NaGaSi2O6 in C2/c
functional: DFT-r2SCAN
nearest-neighbour bond length d(Si–O): 1.60 angstrom
nearest-neighbour bond length d(Ga–O): 1.92 angstrom
nearest-neighbour bond length d(Na–O): 2.37 angstrom

Co2Al in P63/mmc
functional: DFT-PBEsol
density of electronic states g(E) within roughly 0.2 eV on either side of the Fermi level: 1.623 states/eV per atom
electron spin polarization in an energy window around EF: -65.54 %
largest local magnetic moment (spin contribution): 1.305 μB

SrAl3Ge in I4mm
functional: DFT-r2SCAN
elastic constant C11: 65.9 GPa
elastic constant C12: 46.0 GPa
elastic constant C13: 53.8 GPa
elastic constant C33: 84.6 GPa
elastic constant C44: 33.8 GPa
elastic constant C66: 28.8 GPa

Ag2Sc2S3Se in C2, under biaxial strain of +1% in the (001) plane
functional: DFT-PBEsol
lowest optical-branch frequency at the BZ center (negative for an imaginary mode): 18.06 cm-1
mean electronic dielectric constant ε∞: 7.165
directionally averaged long-wavelength refractive index: 2.677

Mo4Cr(110) surface in I4/m, 4.9 Å thick layer
functional: PET-OMat-S (machine-learned potential)
surface energy per unit area: 3.02 J/m^2

PbSe2 in Pa-3
functional: MACE-MPA-0 (machine-learned potential)
lowest optical-branch frequency at the BZ center (negative for an imaginary mode): 18.36 cm-1

Zr3Ni2PdZn3 in P-62m
functional: DFT-r2SCAN
imaginary part of the dielectric constant due to interband transitions at 3 eV: 17
imaginary part of the dielectric constant due to interband transitions at 5 eV: 7.9

C6H4N6O8Pb3 in C2/c
functional: r2SCAN+rVV10
B/G: 3.04
longitudinal sound velocity: 3.20 km/s
transverse sound velocity: 1.53 km/s
average sound velocity: 1.72 km/s
T_Debye: 230 K
amorphous limit of the lattice thermal conductivity: 0.70 W m-1 K-1

BaSrLaBiO6 in P-1
functional: DFT-HSE06
electronic contribution to the dielectric constant: 4.09
real part of the refractive index: 2.02
optical anisotropy Δn: 0.016
normal-incidence reflectance below the band gap: 0.114
electronic contribution to the polarizability: 20.0 Å³ per formula unit

Ca4NF5 in Immm, T/K = 600
functional: DFT-r2SCAN
lattice thermal conductivity κL of an individual 100 nm crystallite along the a axis: 3.1 W m-1 K-1
κL along b in a single 100 nm grain: 1.9 W m-1 K-1
κL along c in a single 100 nm grain: 1.6 W m-1 K-1

La2ScNi3Ge4 in P-4m2
functional: DFT-r2SCAN
volume per atom: 18.6 Å³/atom

amorphous Si0.417C0.583:H (40 at.% H, mass density 1.573 g cm⁻³)
functional: r2SCAN+rVV10
remark: a learned potential made the glass
E-modulus: 63.583 GPa
average nearest-neighbor bond length: 1.883 angstrom
E_form: 0.004 eV atom⁻¹
scalar pressure: -2.313 GPa

LaGaAl2 in Cmcm
functional: DFT-r2SCAN
bulk elastic modulus: 67 GPa

Sr6Pd2Pt in Pnnm
functional: DFT-r2SCAN
ΔHf: -0.51 eV atom⁻¹

Hg0.3125Zn0.6875Se0.6875Te0.3125/Hg0.1875Zn0.75Cd0.0625Te on CdSe0.875Te0.125(001)
functional: HSE06 + spin-orbit coupling
Ec(Hg0.1875Zn0.75Cd0.0625Te) - Ec(Hg0.3125Zn0.6875Se0.6875Te0.3125): 0.726 eV
Ev(Hg0.3125Zn0.6875Se0.6875Te0.3125) - Ev(Hg0.1875Zn0.75Cd0.0625Te): -0.210 eV
theoretical Eg(Hg0.3125Zn0.6875Se0.6875Te0.3125): 0.857 eV
theoretical Eg(Hg0.1875Zn0.75Cd0.0625Te): 1.373 eV

InGaZnO4 in P2/m, In-site vacancy (VIn), long-range-ordered alloy
functional: DFT-r2SCAN
remark: the host may rearrange around v_In(0)
(-2/0) level relative to the valence band maximum: 0.25 eV